| Crystal | Space group | System | Method | Remark | Result |
|---|---|---|---|---|---|
| Y6GaP2S3 | C2/m | - | r2SCAN | - | formation energy from the elements -1.91 eV per atom |
| KNa2PuCl6 | R3 | - | r2SCAN+U | - | E above hull 31 meV atom⁻¹; ρ 3.11 g/cm3 |
| Ba2Pd4SnGe3 | P-4m2 | - | r2SCAN | - | imaginary part of the interband dielectric function at 0.5 eV 59; imaginary part of the interband dielectric function at 0.75 eV 51; imaginary part of the interband dielectric function at 1 eV 34; imaginary part of the interband dielectric function at 1.25 eV 26; imaginary part of the interband dielectric function at 1.5 eV 25; imaginary part of the interband dielectric function at 2 eV 11 |
| yttrium aluminum garnet (Y3Al5O12) | - | - | r2SCAN | - | highest polar longitudinal optical phonon frequency 856 cm^-1 |
| NaAgZn2Cl6 | C2/c | - | r2SCAN+rVV10 | - | hole mass 10° off the a-axis 2.3 m_e; effective mass of holes in the b direction 5.2 m_e; hole mass 10° off the ab-plane normal 14 m_e |
| A-type Lu2O3 | P-3m1 | - | r2SCAN | - | elastic stiffness constant C11 281 GPa; elastic stiffness constant C12 160 GPa; elastic stiffness constant C13 112 GPa; elastic stiffness constant C33 204 GPa; elastic stiffness constant C44 90.9 GPa; elastic stiffness constant C14 61.7 GPa |
| zinc-blende GaAs | F-43m | vacancy of Ga next to interstitial Li | HSE06 | the atom fills the vacancy; v_Ga can rearrange into a lower defect | association energy for Fermi level at the valence band maximum (positive = bound) 0.86 eV; association energy for Fermi level in the middle of the gap (positive = bound) 2.27 eV; association energy for Fermi level at the conduction band minimum (positive = bound) 2.29 eV; association energy for neutral pair from neutral constituents (positive = bound) 2.21 eV |
| Sr2NiPoO6 | C2/m | - | r2SCAN+U | - | NN Po–O separation 2.04 angstrom; NN Ni–O separation 2.06 angstrom; NN Sr–O separation 2.50 angstrom |